Simulation summary

Rh2O3 [R-3c] by r2SCAN+rVV10 → cell volume V (hexagonal axes, Z = 6) 314.7 Å³
Nb2Mo2CP3 [P3m1] by PBEsol → unit cell volume (Z = 1) 109.6 Å³
hexagonal Zn2Zr [P6/mmm] by PBE → volume of the conventional unit cell (3 atoms) 52.08 Å³
tetragonal Ni2LaP2 [I4/mmm] by PET-OMAD-S (machine-learned potential) → cell volume V (10 atoms) 149.2 Å³
trigonal Zn5CdS5Te [P3m1] by PBE → conventional cell volume (Z = 1) 269.4 Å³
orthorhombic MgBa4Si2N6 [Fddd] by r2SCAN → cell volume V 1830 Å³, number of atoms in the cell 104
orthorhombic NbLiN2 [Pnma] by r2SCAN → volume of the conventional unit cell 188.8 Å³, number of formula units Z 4
trigonal Sn2GaAlCa2H2 [P3m1] by MACE-MPA-0 (machine-learned potential) → conventional cell volume 326.6 Å³, number of formula units Z 2
cubic Cu3Si [Fm-3m] by r2SCAN → cell volume (16 atoms) 186.9 Å³
LaO2 [C2/m] by r2SCAN+rVV10+SOC → unit cell volume (Z = 4) 184.1 Å³, volume per atom 15.34 Å³
trigonal WV2 [P-3m1] by r2SCAN → unit cell volume (3 atoms) 42.41 Å³
rhombohedral PaAcO4 [R-3m] by r2SCAN → conventional cell volume (hexagonal axes) 268.2 Å³, number of formula units Z 3